DFT results

orthorhombic RbAuO₂ in Cmcm, No. 63 (absolute temperature 600 K) was studied in r²SCAN, where its lattice thermal conductivity (a) equals 0.44 W/(m K), its lattice thermal conductivity (b) equals 0.82 W/(m K) and its lattice thermal conductivity (c) equals 5.1 W/(m K).
Within r²SCAN, orthorhombic ZnBeSe₂ in Pmn2₁, No. 31 (absolute temperature 600 K) is found to have a lattice thermal conductivity (a) of 9.3 W/(m K), a lattice thermal conductivity (b) of 6.8 W/(m K) and a lattice thermal conductivity (c) of 7.7 W/(m K).
trigonal Ba₃Si₆O₁₂N₂ in P3̄, No. 147 (absolute temperature 600 K) was studied in r²SCAN, where its lattice thermal conductivity (a) equals 2.3 W/(m K), its lattice thermal conductivity (b) equals 2.3 W/(m K) and its lattice thermal conductivity (c) equals 1.2 W/(m K).
La2NiCoO6 in R-3 (at 300 K) was studied in r2SCAN+U, where its lattice thermal conductivity equals 3.1 W/(m K), its isotopically pure lattice thermal conductivity equals 3.1 W/(m K), its lattice thermal conductivity in 100 nm grains equals 2.7 W/(m K), its lattice thermal diffusivity equals 1.1 mm²/s, its isochoric heat capacity equals 2.94 MJ/(m³ K) and its heat capacity weighted anharmonic linewidth percent of frequency equals 3.0.
Within r²SCAN, tetragonal tantalum dioxide in I4₁/a, No. 88 (absolute temperature 300 K) is found to have a lattice thermal conductivity of 5.9 W/(m K), an isotopically pure lattice thermal conductivity of 5.9 W/(m K), a lattice thermal conductivity in 100 nm grains of 4.5 W/(m K), a lattice thermal diffusivity of 2.2 mm²/s, an isochoric heat capacity of 2.73 MJ/(m³ K) and a heat capacity weighted anharmonic linewidth percent of frequency of 2.4.
Within r²SCAN, triclinic sodium orthosilicate in P1̄, No. 2 (absolute temperature 300 K) is found to have a lattice thermal conductivity of 2.9 W/(m K), an isotopically pure lattice thermal conductivity of 2.9 W/(m K), a lattice thermal conductivity in 100 nm grains of 2.5 W/(m K), a lattice thermal diffusivity of 1.1 mm²/s, an isochoric heat capacity of 2.54 MJ/(m³ K) and a heat capacity weighted anharmonic linewidth percent of frequency of 3.2.
rhombohedral Bi₂AlCrO₆ in R3, No. 146 (absolute temperature 300 K) was studied in r2SCAN+U, where its lattice thermal conductivity equals 4.5 W/(m K), its isotopically pure lattice thermal conductivity equals 4.5 W/(m K), its lattice thermal conductivity in 100 nm grains equals 2.8 W/(m K), its lattice thermal diffusivity equals 1.6 mm²/s, its isochoric heat capacity equals 2.80 MJ/(m³ K) and its heat capacity weighted anharmonic linewidth percent of frequency equals 3.6.
Within r²SCAN, ZrGe in Pnma (at 600 K) (remark: metallic, and in good metals electrons carry most of the heat; by r2SCAN, their part is 27 W/(m K) at 300 K; the lattice part leaves out scattering by electrons, so may be too high) is found to have a lattice thermal conductivity (a) of 9.7 W/(m K), a lattice thermal conductivity (b) of 11 W/(m K) and a lattice thermal conductivity (c) of 6.1 W/(m K).
Within r²SCAN, BaCaSn in Pnma (at 600 K) is found to have a lattice thermal conductivity (a) of 0.74 W/(m K), a lattice thermal conductivity (b) of 0.87 W/(m K) and a lattice thermal conductivity (c) of 0.75 W/(m K).
monoclinic Sr₃P₃N₇ in P2/c, No. 13 (absolute temperature 600 K) was studied in r²SCAN, where its lattice thermal conductivity equals 2.7 W/(m K), its isotopically pure lattice thermal conductivity equals 2.7 W/(m K), its lattice thermal conductivity in 100 nm grains equals 2.2 W/(m K), its lattice thermal diffusivity equals 1.0 mm²/s, its isochoric heat capacity equals 2.66 MJ/(m³ K) and its heat capacity weighted anharmonic linewidth percent of frequency equals 2.8.
Within r²SCAN, VSbO4 in P21/c (at 600 K) is found to have a lattice thermal conductivity (a) of 12 W/(m K), a lattice thermal conductivity (b) of 11 W/(m K) and a lattice thermal conductivity (c) of 14 W/(m K).
KNaEuNbO5 in P4/nmm (at 300 K) was studied in r²SCAN, where its lattice thermal conductivity (a) equals 3.6 W/(m K), its lattice thermal conductivity (b) equals 3.6 W/(m K) and its lattice thermal conductivity (c) equals 2.4 W/(m K).
NiRuSe4 in P21/c (at 300 K) was studied in r²SCAN, where its lattice thermal conductivity equals 10 W/(m K), its isotopically pure lattice thermal conductivity equals 11 W/(m K), its lattice thermal conductivity in 100 nm grains equals 7.2 W/(m K), its lattice thermal diffusivity equals 4.8 mm²/s, its isochoric heat capacity equals 2.15 MJ/(m³ K) and its heat capacity weighted anharmonic linewidth percent of frequency equals 0.35.
KCrSe2 in R-3m (at 600 K) was studied in r²SCAN, where its lattice thermal conductivity equals 3.1 W/(m K), its isotopically pure lattice thermal conductivity equals 3.1 W/(m K), its lattice thermal conductivity in 100 nm grains equals 2.7 W/(m K), its lattice thermal diffusivity equals 1.8 mm²/s, its isochoric heat capacity equals 1.74 MJ/(m³ K) and its heat capacity weighted anharmonic linewidth percent of frequency equals 2.4.
Within r2SCAN+U, Fe3Ge2O8 in P21/c (at 600 K) is found to have a lattice thermal conductivity (a) of 3.3 W/(m K), a lattice thermal conductivity (b) of 3.9 W/(m K) and a lattice thermal conductivity (c) of 3.3 W/(m K).
Within r²SCAN, Y2Si4CN6 in P21/c (at 600 K) is found to have a lattice thermal conductivity (a) of 2.3 W/(m K), a lattice thermal conductivity (b) of 1.8 W/(m K) and a lattice thermal conductivity (c) of 2.3 W/(m K).
BaCaF2 in R-3m (at 300 K) was studied in r²SCAN (remark: metallic, and in good metals electrons carry most of the heat; the lattice part leaves out scattering by electrons, so may be too high), where its lattice thermal conductivity (a) equals 5.1 W/(m K), its lattice thermal conductivity (b) equals 5.1 W/(m K) and its lattice thermal conductivity (c) equals 5.3 W/(m K).
SrBe3O4 in P-62c (at 300 K) was studied in r²SCAN, where its lattice thermal conductivity (a) equals 9.5 W/(m K), its lattice thermal conductivity (b) equals 9.5 W/(m K) and its lattice thermal conductivity (c) equals 9.0 W/(m K).
Within r²SCAN, CuCrTeO6 in P42nm (at 600 K) is found to have a lattice thermal conductivity (a) of 5.4 W/(m K), a lattice thermal conductivity (b) of 5.4 W/(m K) and a lattice thermal conductivity (c) of 6.3 W/(m K).
Within r²SCAN, orthorhombic lithium disilicate in Ccc2, No. 37 (absolute temperature 300 K) is found to have a lattice thermal conductivity of 8.7 W/(m K), an isotopically pure lattice thermal conductivity of 8.8 W/(m K), a lattice thermal conductivity in 100 nm grains of 5.2 W/(m K), a lattice thermal diffusivity of 3.8 mm²/s, an isochoric heat capacity of 2.32 MJ/(m³ K) and a heat capacity weighted anharmonic linewidth percent of frequency of 1.5.
Within r2SCAN+U, orthorhombic perovskite neodymium cobaltite (absolute temperature 600 K) is found to have a lattice thermal conductivity (a) of 3.2 W/(m K), a lattice thermal conductivity (b) of 2.9 W/(m K) and a lattice thermal conductivity (c) of 3.7 W/(m K).
Within r²SCAN, cubic Hg₂Zn₂OF₆ in Fd3̄m, No. 227 (absolute temperature 300 K) is found to have a lattice thermal conductivity of 2.3 W/(m K), an isotopically pure lattice thermal conductivity of 2.3 W/(m K), a lattice thermal conductivity in 100 nm grains of 1.9 W/(m K), a lattice thermal diffusivity of 0.82 mm²/s, an isochoric heat capacity of 2.84 MJ/(m³ K) and a heat capacity weighted anharmonic linewidth percent of frequency of 5.4.
rhombohedral Mg₂FeSbO₆ in R3, No. 146 (absolute temperature 300 K) was studied in r2SCAN+U, where its lattice thermal conductivity equals 12 W/(m K), its isotopically pure lattice thermal conductivity equals 12 W/(m K), its lattice thermal conductivity in 100 nm grains equals 6.8 W/(m K), its lattice thermal diffusivity equals 4.2 mm²/s, its isochoric heat capacity equals 2.90 MJ/(m³ K) and its heat capacity weighted anharmonic linewidth percent of frequency equals 1.2.
Within r2SCAN+rVV10, rhombohedral ScSbSe₃ in R3m, No. 160 (absolute temperature 300 K) is found to have a lattice thermal conductivity of 3.1 W/(m K), an isotopically pure lattice thermal conductivity of 3.1 W/(m K), a lattice thermal conductivity in 100 nm grains of 2.0 W/(m K), a lattice thermal diffusivity of 2.0 mm²/s, an isochoric heat capacity of 1.56 MJ/(m³ K) and a heat capacity weighted anharmonic linewidth percent of frequency of 2.6.